{"compound": "triclinic Co1 Li3 Mn2 O6", "space_group": "P1, No. 1", "method": "PBE+U", "unit cell volume (12 atoms) [Å³]": 110.4}
{"compound": "orthorhombic Ga4 La3 Pt4", "space_group": "Immm, No. 71", "method": "HSE06", "unit cell volume (Z = 2) [Å³]": 467.3}
{"compound": "monoclinic Ca1 I6 Th1", "space_group": "C2/m, No. 12", "method": "MACE-MPA-0+D3(BJ) (machine-learned potential)", "unit cell volume [Å³]": 701.0, "number of formula units Z": 2, "volume per atom [Å³]": 43.82}
{"compound": "MnZnGe", "space_group": "P21/m", "method": "PBE", "unit cell volume [Å³]": 172.1, "number of formula units Z": 4, "volume per atom [Å³]": 14.34}
{"compound": "BaTiS3", "space_group": "Cmc21", "method": "r²SCAN", "unit cell volume [Å³]": 467.8, "number of formula units Z": 4, "volume per atom [Å³]": 23.39}
{"compound": "monoclinic germanium arsenide", "method": "rVV10", "unit cell volume (24 atoms) [Å³]": 590.4, "volume per atom [Å³]": 24.60}
{"compound": "BeCd3S2Se2", "space_group": "R3m", "method": "HSE06", "unit cell volume (hexagonal axes, 24 atoms) [Å³]": 468.5}
{"compound": "trigonal In2 O4 Zn3", "space_group": "P-3m1, No. 164", "method": "r²SCAN", "unit cell volume [Å³]": 1030, "number of atoms in the cell": 72}
{"compound": "rhombohedral Ga1 O6 Sb1 Sr2", "space_group": "R-3, No. 148", "method": "r²SCAN+rVV10", "unit cell volume (hexagonal axes) [Å³]": 363.0, "number of formula units Z": 3}
{"compound": "rhombohedral Co(NH3)3(CN)3", "space_group": "R-3, No. 148", "method": "r²SCAN+rVV10", "unit cell volume (hexagonal axes) [Å³]": 1057, "number of atoms in the cell": 114}
{"compound": "Be3Al", "space_group": "P-6m2", "method": "PBEsol", "unit cell volume [Å³]": 43.17, "number of formula units Z": 1}
{"compound": "trigonal Ga1 In1 Se1", "space_group": "P-3m1, No. 164", "method": "r²SCAN+rVV10", "unit cell volume (Z = 2) [Å³]": 168.7, "volume per atom [Å³]": 28.12}